formula & space group & functional & result \\
\hline
Na$_6$SnO$_5$ & I4mm & r2SCAN & basal-plane hole effective mass 3.3 m0; hole effective mass along [001] 9.6 m0 \\
BiGaCl$_4$ & C2/c & r2SCAN+rVV10 & hole mass 3° off the bc-plane normal 3.2 m0; b-axis hole mass m$_h$,b 4.2 m0; hole mass 3° off the c-axis 5.2 m0 \\
Ba$_2$Cu$_2$TeSF$_2$ & P4mm & r2SCAN & basal-plane hole effective mass 0.60 m0 \\
HgCdBr$_3$ & C2/m & r2SCAN+rVV10 & hole effective mass m$_h$* at 11° from the (001) normal 0.84 m0; hole effective mass at 11° from the a axis 2.6 m0; b-axis hole mass m$_h$,b 3.1 m0 \\
Ce$_2$H$_2$BrCl$_3$ & P3m1 & r2SCAN+rVV10 & basal-plane hole effective mass 19 m0 \\
CsRb(BH$_4$)$_2$ & R-3m & r2SCAN & basal-plane hole effective mass 4.9 m0; hole effective mass along [001] 4.6 m0 \\
Na$_2$CoAuH$_6$ & P-3m1 & r2SCAN & basal-plane hole effective mass 2.0 m0; hole effective mass along [001] 0.75 m0 \\
Cs4Ru2OCl10 & Pbca & r2SCAN+rVV10 & b-axis hole mass m$_h$,b 12 m0; a-axis hole mass m$_h$,a 19 m0; hole effective mass along [001] 28 m0 \\